Zn2Ti3O8 (space group P4332); r2SCAN; specific heat at 300 K 0.607 J/(g K)
Cu2FeSiS4 (space group Pmn21); r2SCAN; specific heat at 300 K 0.520 J/(g K)
ZnV2O4 (space group I41/a); r2SCAN+U; specific heat at 300 K 0.572 J/(g K)
ordered Ba0.25Sr0.75O (space group Cmmm); r2SCAN; specific heat at 300 K 0.400 J/(g K)
LaY3O6 (space group Ia-3); r2SCAN; specific heat at 300 K 0.415 J/(g K)
GaAl7O12 (space group R-3); r2SCAN; specific heat at 300 K 0.727 J/(g K)
cubic BAs; r2SCAN; specific heat at 300 K 0.401 J/(g K)
orthorhombic BiTaO4; r2SCAN; specific heat at 300 K 0.260 J/(g K)